Calculated properties

Al2O3 (100) (C2/m)/CaZrO3 (010) (Pnma) interface / r2SCAN+rVV10 / W_sep 1.98 J m⁻² / d_min (film–substrate) 1.91 Å / interface dipole potential step ΔV 1.04 eV
Cu2CdGeSe4 (copper cadmium germanium selenide) (space group Pmn2_1) / DFT (r2SCAN) / F_vib(50 K) 25 meV atom⁻¹ / F_vib(100 K) 20 meV atom⁻¹ / F_vib(200 K) -4 meV atom⁻¹ / F_vib(298 K) -39 meV atom⁻¹ / F_vib(600 K) -189 meV atom⁻¹ / F_vib(1000 K) -449 meV atom⁻¹
V2PdAu5 (space group I4/mmm) / DFT (r2SCAN) / DOS within ~0.4 eV of EF 0.749 states/eV per atom / spin polarization near the Fermi level 64.51 % / maximum site-projected spin moment 2.708 μ_B
CdInSbS (space group R3m) / HSE06+SOC / Sa (undoped, 300 K) 49 μV K⁻¹ / Sa (undoped, 600 K) 65 μV K⁻¹ / Sa (undoped, 900 K) 59 μV K⁻¹ / Seebeck coefficient along c at zero doping and T = 300 K -205 μV K⁻¹ / Seebeck coefficient along c at zero doping and T = 600 K -210 μV K⁻¹ / Seebeck coefficient along c at zero doping and T = 900 K -208 μV K⁻¹
La2Pt4GeSi3 (space group P-4m2), neutral Pt antisite on the Si site (Pt_Si) (5-fold site), cell size N_atoms = 30 / DFT (r2SCAN) / DOS within ~0.4 eV of EF 0.442 states/eV per atom
Ti3Se2 (space group I4/mmm) / r2SCAN+rVV10 / DOS(EF) 0.39 per eV per atom
(10-10)-oriented TbPdIn surface (space group P-62m), top layer In, then Pd and, on the other side, top layer TbPdIn, then In / DFT (r2SCAN) / mean surface energy γ 1.31 J m⁻² / azimuthally averaged mean surface stress (tensile > 0) 1.1 N/m
RbMgAsI6 (space group P312) / r2SCAN+rVV10 / electron effective mass m* 1.50 m₀
Ba3Pt2Zn2 (space group Immm) / DFT (r2SCAN) / bare Drude plasma energy 3.07 eV / lowest principal unscreened plasma frequency 2.47 eV / first (lowest) plasmon energy 6.41 eV / negative of the ratio of the real to the imaginary part of the permittivity at 633 nm 0.16 / solar energy absorption of an opaque layer 47 % / luminous transmittance of a 10 nm thick film 35 %
TaMn7Ni8As8 (space group F-43m), double counting: fixed, kelvin: 600 / r2SCAN+DMFT at 600 K with a fixed double counting / magnetic-ion contribution to the states at the poorer edge of the DMFT gap (0 if there is no gap or a wide band sets it) 0.00 %
Ag2Hf(PO4)2 (space group P-3), holes / r2SCAN+SOC (remark: The holes are so heavy that they may hop rather than move in bands, which the calculation assumes) / S (300 K, doping 1e+18 cm⁻³) 801 μV K⁻¹ / S (300 K, doping 1e+19 cm⁻³) 602 μV K⁻¹ / S (300 K, doping 1e+20 cm⁻³) 404 μV K⁻¹ / S (300 K, doping 1e+21 cm⁻³) 204 μV K⁻¹
VO (vanadium(II) oxide) (space group Pmmn) / DFT (r2SCAN) / antiferromagnetic-to-paramagnetic transition temperature 768 K / magnetic ordering temperature in the mean-field approximation 1210 K / Weiss constant θ -1820 K / total magnon bandwidth W_mag 277 meV / maximum spin wave speed c_max 75 km/s
Ti6IrGe2 (space group P-62m), 193Ir Mössbauer parameters / DFT (r2SCAN) / chemical isomer shift of Ir relative to iridium metal 2.96 mm/s
Ba4In2Se2S5 (space group P4/mbm), temperature: 300 K / r2SCAN+rVV10 / lattice thermal conductivity along the a axis within a single 100 nm grain 1.1 W/m-K / b-axis lattice thermal conductivity of a single 100 nm grain 1.1 W/m-K / lattice thermal conductivity along the c axis within a single 100 nm grain 0.99 W/m-K
Cu7ZnAl4 (space group P-1) / DFT (r2SCAN) / second-order elastic constant C45 32.2 GPa / second-order elastic constant C46 0.7 GPa / second-order elastic constant C56 -4.2 GPa
double perovskite Ba2YSbO6 (space group Fm-3m), Mn dopant on a Sb site (Mn_Sb) / r2SCAN with HSE06 band edges / spectral width of the emission at T = 300 K (h⁺ capture, initial q = -2) 0.69 eV